DFT results

GaAl4Sb5 (Imm2, no. 44); PET-OMat-S (machine-learned potential); cell volume V 603.8 Å³; number of formula units Z 2